Compound, Symmetry, Functional, Result
rhombohedral GeO3Sn, R-3, r²SCAN+rVV10, E_hull 22 meV/atom; E_coh 4.94 eV atom⁻¹; ρ 5.44 g/cm^3; energy of formation including the spin-orbit interaction -1.715 eV atom⁻¹
Mg3PtGa, P21/c, r²SCAN, Ga-site Vzz -9.74 ×10²¹ V/m²; Ga quadrupolar asymmetry parameter ηQ 0.16; magnitude of the Ga quadrupole coupling constant 40.3 MHz; position of the highest-frequency peak in the gallium NQR spectrum 20.2 MHz